First-principles data

crystal  symmetry  functional  conventional cell volume [Å³]  number of formula units Z
α-cristobalite SiO2  P43212, No. 96  MACE-MPA-0 (machine-learned potential)  186.1  4